Calculated properties

CsEuGeS₄ [#4]; r²SCAN+rVV10; shear modulus: 13 GPa; Young's modulus E: 33 GPa
SrCuF4 [I4/mcm]; r²SCAN+rVV10; calculated band gap E_g: 2.51 eV
ScAs₂P₃ [#11]; r²SCAN; calculated lowest direct bandgap: 0.66 eV
Li₂MgGa [#216]; anisotropic Eliashberg theory in r²SCAN; superconducting transition temperature from anisotropic Eliashberg theory with the r2SCAN functional: 0.1 K